## F$_{6}$MnNiRb (Imma)
PBE+U results
remark: another spin order may be lower
total magnetic moment per formula unit: 2.00 μB

## Cs2TlScF6 (P21/c)
DFT (r2SCAN) results
total magnetic moment per formula unit: 0.00 μB

## Bi2AuO4Br (P4/mbm)
r2SCAN+rVV10 results
total magnetic moment per formula unit: 0.00 μB

## La$_{3}$Ru$_{7}$ (R-3m)
DFT (r2SCAN) results
remark: the magnetic order is undecided
total magnetic moment per formula unit: 2.23 μB

## CuPd$_{3}$ (I4/mmm)
DFT (r2SCAN) results
remark: the magnetic order is undecided
total magnetic moment per formula unit: 0.66 μB

## Al$_{3}$SiY$_{2}$ (R-3m)
DFT (r2SCAN) results
total magnetic moment per formula unit: 0.00 μB

## PdF4 (R3)
DFT (r2SCAN) results
total magnetic moment per formula unit: 0.00 μB

## Co$_{2}$FeGa (P4/mmm)
DFT (r2SCAN) results
remark: other calculations of this phase find no net moment
total magnetic moment per formula unit: 5.14 μB

## KAu6In4 (P-6m2)
r2SCAN+rVV10 results
total magnetic moment per formula unit: 0.00 μB

## Ag$_{5}$F$_{12}$In$_{2}$ (C2/m)
DFT (r2SCAN) results
total magnetic moment per formula unit: 1.00 μB

## MnN$_{2}$O$_{2}$ (P-3m1)
hybrid DFT (HSE06) results
remark: another spin order may be lower
total magnetic moment per formula unit: 3.0 μB

## HfTi2Pd9 (P4/mmm)
DFT (r2SCAN) results
total magnetic moment per formula unit: 0.19 μB